Simulation summary

La2Ir3CuGa4 (P-4m2) was studied in r2SCAN meta-GGA, where its ρλ product along the least favorable axis equals 33.1 ×10⁻¹⁶ Ω m².
Y5Rh2Ag (I4/mcm) was studied in r2SCAN meta-GGA, where its ρλ product along the least favorable axis equals 31.6 ×10⁻¹⁶ Ω m².